Calculations on V2ScB2C in Cmmm with r2SCAN yield a unit cell volume (Z = 2) of 123.0 Å³ and a volume per atom of 10.25 Å³.
With MACE-MPA-0 (machine-learned potential), we obtain for V6PtAl in Pm-3 a unit cell volume (Z = 1) of 111.1 Å³ and a volume per atom of 13.89 Å³.